First-principles data

Tb3Mn2Co7 (space group R-3m) was studied in r2SCAN, where its formation energy equals -0.14 eV per atom.
Within r2SCAN, HfPt9Sn2 (space group P4/mmm) is found to have a calculated band gap of 0.00 eV.